Compound  Space group  System  Method  Result
La-Zn-Sn compound La5ZnSn3  #193  -  r2SCAN meta-GGA  mean Bader basin volume (La) 26.4 Å³; mean Bader basin volume (Zn) 26.2 Å³; mean Bader basin volume (Sn) 42.0 Å³
Ag2SiTe2Se  #36  -  r²SCAN+rVV10 and r²SCAN  largest shear thickness coupling k2 1.0 %; largest clamped film e31f 0.12 C/m²; largest harvesting figure 0.12 GPa
Li-Pd compound Li3Pd4  #139  -  r²SCAN+rVV10  formation energy -0.3 eV/atom
Ba3TiO5 (barium titanium oxide)  #140  -  r2SCAN meta-GGA  mean Bader charge (Ba) 1.55 e; mean Bader charge (Ti) 2.13 e; mean Bader charge (O) -1.35 e
Fe2VSe3  P21/m  -  Boltzmann equation in r²SCAN+rVV10  share of the lattice thermal conductivity that is tunnelling between modes at 300 K by the Boltzmann equation in r2SCAN 2.15 %; mean width of the phonons, as a share of their frequency, at 300 K by the Boltzmann equation in r2SCAN 1.44 %
Ag-Au-Bi compound AgAu4Bi  #216  -  r2SCAN meta-GGA  states at Fermi level with spin-orbit coupling 0.25 per eV per atom
V-Ni-Pd compound V2NiPd8  #12  -  r2SCAN meta-GGA  volume 14 Å³/atom
KAtF2  #166  -  r²SCAN shifted to the HSE06 gap + spin-orbit coupling  calculated onset above band gap 0.65 eV; onset of direct absorption at 10 per μm 6.20 eV; direct absorption at 589 nm 0.55 per μm; efficiency of an ideal solar cell 0.5 μm thick by direct absorption 13.1 %
BaPbTe2  R3m  -  PET-MAD-S 1.6 (machine-learned potential)  lowest optical phonon at the zone centre (negative if imaginary) 42.48 cm⁻¹
V-Mo-Pt compound V6Mo5Pt  #71  -  r2SCAN meta-GGA  elastic constant (C44) 75.1 GPa; elastic constant (C55) 146 GPa; elastic constant (C66) 81.9 GPa
CaCrF4 (calcium chromium fluoride)  #140  calculated at 600 K  r²SCAN+U  frequency below which heat is carried in 100 nm grains (50%) 79 cm-1; frequency below which heat is carried in 100 nm grains (90%) 265 cm-1
W-Os-Ir compound W2OsIr  #25  -  r2SCAN meta-GGA  volume 15 Å³/atom